DFT results

half-Heusler TiPtGe, temperature: 600 K
functional: r²SCAN
median free path of the heat carriers: 76 nm
v_median of heat-carrying phonons: 2.5 km/s
thermal-conductivity-weighted median phonon lifetime: 20 ps

TiPd₂ (I4/mmm, tetragonal), ε_[001] = -1%, uniaxial
functional: MEAM (force field)
ΔE vs. the undeformed cell: 0.602 meV atom⁻¹
uniaxial normal stress (compression negative): -1.297 GPa

Rb₄AuO₄ (I4/m, tetragonal)
functional: r²SCAN
average partial charge on rubidium by Bader partitioning: 0.83 e
average partial charge on gold by Bader partitioning: 1.09 e
average partial charge on oxygen by Bader partitioning: -1.10 e

RuSi₂ (I4/mcm, tetragonal)
functional: SevenNet-0 (machine-learned potential)
remark: without LO-TO splitting
highest Γ-point phonon frequency: 379 cm⁻¹